Simulation summary

* orthorhombic Au2 La1 Sr1 (Amm2, #38): DFT (r2SCAN) energy above hull 23 meV/atom, cohesive energy 3.98 eV/atom, states at Fermi level 0.66 per eV per atom, unenhanced Sommerfeld coefficient 6.24 mJ/(mol K²), density 9.09 g/cm³, formation energy with spin-orbit coupling -0.854 eV/atom
* melt-quenched amorphous Zr<sub>0.43</sub>Ti<sub>0.38</sub>Nb<sub>0.19</sub>O<sub>2.095</sub>: r2SCAN+rVV10 (remark: a learned potential made the glass) vibrational entropy at 300 K 2.18 k_B per atom, zero-point energy 71.7 meV/atom
* hexagonal Cu3 Si1 (P6<sub>3</sub>/mmc, #194): DFT (r2SCAN) energy above hull 24 meV/atom, cohesive energy 4.14 eV/atom, states at Fermi level 0.25 per eV per atom, unenhanced Sommerfeld coefficient 2.36 mJ/(mol K²), density 7.80 g/cm³
* La4Pd9Al24 (P-1): DFT (r2SCAN) energy above hull 0.0 meV/atom, cohesive energy 4.48 eV/atom, states at Fermi level 0.21 per eV per atom, unenhanced Sommerfeld coefficient 18.1 mJ/(mol K²), density 5.45 g/cm³
* tetragonal Au1 Co1 Cu1 Ni2 (P4mm, #99), 1/1 superlattice: PBEsol+DMFT electronic heat capacity coefficient γ 86.65 mJ/(mol K²)
* Sc2FeC2 (C2/m), (010) surface, 9.2 Å film: PBEsol+DMFT electronic heat capacity coefficient γ 28.325 mJ/(mol K²)
* tetragonal Au4 Nb1 (101) surface (I4/m, #87), 10.5 Å thick: PBEsol+DMFT electronic heat capacity coefficient γ 9.295 mJ/(mol K²)
* Co3Ni (I4/mmm), (100) surface, 5.2 Å film: PBEsol+DMFT electronic heat capacity coefficient γ 150.12 mJ/(mol K²)
* tetragonal C1 Ga2 Mn2 Y1 (P4/mmm, #123), [100] axis strained uniaxially by -3%: PBEsol+DMFT electronic heat capacity coefficient γ 50.232 mJ/(mol K²)
* PON (P41): r2SCAN, quasi-harmonic to first order, at constant pressure, with the electrons' part, if any heat capacity at constant pressure at 300 K by r2SCAN 41.7 J/(mol K)
* tetragonal ordered Sc<sub>3</sub>In<sub>0.5</sub>Ga<sub>0.5</sub> (P4/mmm, #123): DFT (r2SCAN) energy above hull 39 meV/atom, cohesive energy 4.03 eV/atom, states at Fermi level 0.63 per eV per atom, unenhanced Sommerfeld coefficient 5.96 mJ/(mol K²), density 4.26 g/cm³
* tetragonal As2 P1 Sb1 (P4mm, #99): DFT (r2SCAN) energy above hull 119 meV/atom, cohesive energy 2.80 eV/atom, states at Fermi level 0.10 per eV per atom, unenhanced Sommerfeld coefficient 0.92 mJ/(mol K²), density 5.67 g/cm³, formation energy with spin-orbit coupling 0.120 eV/atom
* Ta5Nb4 (I4/mmm): PBEsol+DMFT electronic heat capacity coefficient γ 29.556 mJ/(mol K²)
* monoclinic B4 Co1 Fe3 (Cm, #8): PBEsol+DMFT electronic heat capacity coefficient γ 42.744 mJ/(mol K²)
* hexagonal Al3 Hf3 Ir1 Si2 (P-62m, #189): DFT (r2SCAN) energy above hull 79 meV/atom, cohesive energy 5.91 eV/atom, states at Fermi level 0.60 per eV per atom, unenhanced Sommerfeld coefficient 12.78 mJ/(mol K²), density 9.69 g/cm³, formation energy with spin-orbit coupling -0.766 eV/atom
* tetragonal Mg1 Sc3 (P4/mmm, #123): DFT (r2SCAN) energy above hull 23 meV/atom, cohesive energy 3.45 eV/atom, states at Fermi level 0.69 per eV per atom, unenhanced Sommerfeld coefficient 6.48 mJ/(mol K²), density 2.70 g/cm³
* tetragonal C1 Mn6 N1 Zn2 (P4/mmm, #123): DFT (r2SCAN) energy above hull 0.0 meV/atom, cohesive energy 3.72 eV/atom, states at Fermi level 0.36 per eV per atom, unenhanced Sommerfeld coefficient 8.5 mJ/(mol K²), density 6.45 g/cm³
* tetragonal Al1 Pd12 Pt3 (P4/mmm, #123): DFT (r2SCAN) energy above hull 18 meV/atom, cohesive energy 4.54 eV/atom, states at Fermi level 1.40 per eV per atom, unenhanced Sommerfeld coefficient 52.8 mJ/(mol K²), density 13.19 g/cm³, formation energy with spin-orbit coupling -0.180 eV/atom
* tetragonal C2 Fe2 La1 (I4/mmm, #139), (001) plane strained biaxially by +4.5%: PBEsol+DMFT electronic heat capacity coefficient γ 7.195 mJ/(mol K²)
* tetragonal Ca2 Cu1 Ir1 (P4/mmm, #123): DFT (r2SCAN) energy above hull 194 meV/atom, cohesive energy 3.93 eV/atom, states at Fermi level 0.27 per eV per atom, unenhanced Sommerfeld coefficient 2.56 mJ/(mol K²), density 6.74 g/cm³, formation energy with spin-orbit coupling -0.108 eV/atom
* monoclinic Fe1 Mn1 Zr1 (Pm, #6): DFT (r2SCAN) energy above hull 54 meV/atom, cohesive energy 4.66 eV/atom, states at Fermi level 0.62 per eV per atom, unenhanced Sommerfeld coefficient 4.38 mJ/(mol K²), density 7.20 g/cm³
* tetragonal Co2 Ir12 Ni1 (I4/m, #87): PBEsol+DMFT electronic heat capacity coefficient γ 66.33 mJ/(mol K²)
* orthorhombic B2 Fe6 Ge1 (Immm, #71): DFT (r2SCAN) energy above hull 90 meV/atom, cohesive energy 5.01 eV/atom, states at Fermi level 0.56 per eV per atom, unenhanced Sommerfeld coefficient 11.79 mJ/(mol K²), density 7.63 g/cm³
* orthorhombic Al2 Co1 Y1 (Cmcm, #63): DFT (r2SCAN) energy above hull 15 meV/atom, cohesive energy 4.50 eV/atom, states at Fermi level 0.74 per eV per atom, unenhanced Sommerfeld coefficient 6.92 mJ/(mol K²), density 4.75 g/cm³